Calculated properties

Formula & experimental value & Method & Γ-point TO mode frequency [1/cm] \\
\hline
CsCl-type CsBr & zone-centre TO phonon = 73.26 cm⁻¹ (300 K) & optB88-vdW & 75.5 \\